r2SCAN+rVV10 gives P-3m1 Ag2BaS2 (0001) covered by P-421m BaSe3 (100) a work of separation of 0.536 J/m², a shortest distance across of 2.68 Å and an interface dipole of -0.00595 eV.

r2SCAN+rVV10 gives P63/mmc LiO (11-20) covered by Fm-3m BaF2 (110) a work of separation of 1.06 J/m², a shortest distance across of 1.83 Å and an interface dipole of -1.25 eV.

r2SCAN+rVV10 gives TiAl (101) on LaAlO3 (11−20) (remark: this method failed a lab check: a work of adhesion's change between two substrates) a work of separation of 1.83 J/m², a work of adhesion (at most twice the metal's surface energy) of 1.83 J/m² and a contact angle of 96.2 degrees.

r2SCAN+rVV10 predicts that Pnnm PtGe2 (101) covered by I4/mmm MoSi2 (001) has a work of separation of 2.70 J/m² and a shortest distance across of 2.37 Å.

r2SCAN+rVV10 gives P42/mnm MnO2 (100) covered by Fm-3m Ag (100) (remark: this method failed a lab check: work of separation) a work of separation of 1.76 J/m².

r2SCAN+rVV10 gives I-42d CuInSe2 (110) covered by Pnma LaInO3 (100) a work of separation of 1.04 J/m², a shortest distance across of 2.05 Å and an interface dipole of -0.968 eV.

r2SCAN+rVV10 predicts that R-3 ZnSnF6 (01-12) covered by Fm-3m CaF2 (110) has a work of separation of 0.272 J/m², a shortest distance across of 2.35 Å and an interface dipole of 0.239 eV.

r2SCAN+rVV10 predicts that P6/mmm TiB2 (0001) covered by Pm-3m NbIr3 (100), coincidence cell 4 has a work of separation of 6.80 J/m², a shortest distance across of 2.53 Å and a contact potential of 0.140 eV.

r2SCAN+rVV10 gives P4/nmm SrTiN2 (001) covered by Pmc21 AlInN2 (100) [wurtzite (11-20)] a work of separation of 2.49 J/m², a shortest distance across of 2.31 Å and an interface dipole of 2.90 eV.

r2SCAN+rVV10 gives Fddd BaAu2P4 (111) covered by R3m MoS2 (0001), coincidence cell 2 a work of separation of 0.688 J/m², a shortest distance across of 2.33 Å and an interface dipole of 0.933 eV.

r2SCAN+rVV10 gives Fm-3m Cu (111) covered by P63/mmc Zn (0001) a work of separation of 2.25 J/m², a shortest distance across of 2.40 Å and a contact potential of -0.712 eV.

r2SCAN+rVV10 predicts that R-3m TlBiS2 (0001) covered by P63/mcm Zr5Si3 (0001) (remark: this method failed a lab check: work of separation) has a work of separation of 1.94 J/m².

r2SCAN+rVV10 gives F-43m ThNiSn (110) covered by F-43m YNiSb (110) a work of separation of 3.21 J/m², a shortest distance across of 2.74 Å and an interface dipole of 0.160 eV.

r2SCAN+rVV10 gives Fm-3m Au(100) on I41/amd ZrSiO4(110) (remark: this method failed a lab check: work of separation) a work of separation of 0.490 J/m².

r2SCAN+rVV10 gives Fm-3m SrTe (100) covered by Pa-3 SrN2O6 (100) a work of separation of 0.29 J/m², a shortest distance across of 2.62 Å and an interface dipole of 0.03 eV.

r2SCAN+rVV10 gives Cmce Bi2TeO6 (010) covered by Cmcm ScGe2 (010) (remark: this method failed a lab check: work of separation) a work of separation of 3.31 J/m².

r2SCAN+rVV10 gives Im-3m Ta (110) covered by Fm-3m CoSi2 (111) a work of separation of 4.35 J/m², a shortest distance across of 2.45 Å and a contact potential of 0.252 eV.

r2SCAN+rVV10 gives Pnma GeS (100) covered by P63mc BeO (10-10) a work of separation of 0.42 J/m², a shortest distance across of 2.85 Å and an interface dipole of -0.52 eV.

r2SCAN+rVV10 gives P63/mmc CuScO2 (11-20) covered by P63/mmc MgMoN2 (10-12) a work of separation of 1.08 J/m², a shortest distance across of 2.07 Å and an interface dipole of 0.759 eV.

r2SCAN+rVV10 gives P4mm BaTiO3 (100) covered by P4/mmm FeNi (001) (remark: this method failed a lab check: work of separation) a work of separation of 2.16 J/m².

r2SCAN+rVV10 gives R-3 MnTiO3 (0001) covered by P-3m1 CaMg2As2 (0001) a work of separation of 1.36 J/m², a shortest distance across of 2.00 Å and an interface dipole of 0.97 eV.

r2SCAN+rVV10 gives I41/a BaMoO4 (001) covered by Pm-3m SrTiO3 (100) a work of separation of 1.19 J/m², a shortest distance across of 2.18 Å and an interface dipole of 0.73 eV.

r2SCAN+rVV10 gives Fm-3m GeTe (100) covered by Pnnm FeSe2 (101) a work of separation of 0.83 J/m², a shortest distance across of 2.64 Å and an interface dipole of 0.51 eV.

r2SCAN+rVV10 gives Fm-3m Li2Te (111) covered by Im-3m Fe (111) (remark: this method failed a lab check: work of separation) a work of separation of 1.03 J/m².